Compound & Symmetry & Theory & Result \\
\hline
Ni₂Mo₃O₈ (nickel molybdenum oxide) & P6₃mc & optB86b-vdW & cell volume V 281.6 Å³; number of atoms in the cell 26 \\
NbMo3S3Se2Te3 & Pm & rev-vdW-DF2 & cell volume V (Z = 1) 267.5 Å³ \\
Zr-Zn-Ag compound ZrZnAg & I4mm & mBEEF & cell volume V (Z = 2) 107.5 Å³ \\
C₂₆H₈Cl₂F₁₄N₂O₄ & P1̄ & r²SCAN+D3(BJ) & cell volume V (Z = 1) 625.4 Å³ \\
MgZrSb & P4/nmm & PBE & cell volume V 141.1 Å³; number of formula units Z 2; volume per atom 23.51 Å³ \\
CsSbTeO6 & P312 & HSE06 & cell volume V 163.8 Å³; number of atoms in the cell 9; volume per atom 18.20 Å³ \\
Zn₂STe & P4̄m2 & PBE & cell volume V 98.14 Å³; number of formula units Z 1; volume per atom 24.54 Å³ \\
Dy-Cr-Fe compound DyCr₂Fe₁₀ & Immm & PBE & cell volume V 327.9 Å³; number of formula units Z 2 \\
bcc indium metal & - & WC & cell volume V (2 atoms) 52.55 Å³; volume per atom 26.28 Å³ \\
Mn-Fe-Pt-Ga compound MnFePt₄Ga₂ & P4/mmm & r2SCAN & cell volume V 115.5 Å³; number of atoms in the cell 8 \\
Sr-Ag-Au compound Sr₆Ag₂Au & P2₁/c & r2SCAN & cell volume V 720.2 Å³; number of formula units Z 2 \\
Mg-Ag-Bi compound MgAg₄Bi₂ & P3̄ & r²SCAN+rVV10 & cell volume V (77 atoms) 1765 Å³ \\
Ta₃As₅ (tantalum arsenide) & Cmcm & PBEsol & cell volume V 591.5 Å³; number of atoms in the cell 32 \\
EuGeF₆ & Fm3̄m & r2SCAN & cell volume V 600.0 Å³; number of formula units Z 4 \\
InAlS3 & C2/m & MACE-MPA-0+D3(BJ) (machine-learned potential) & cell volume V (Z = 4) 452.6 Å³; volume per atom 22.63 Å³ \\
lithium gallium disulfide (LiGaS₂) & P3m1 & PBE & cell volume V (Z = 3) 256.9 Å³; volume per atom 21.41 Å³ \\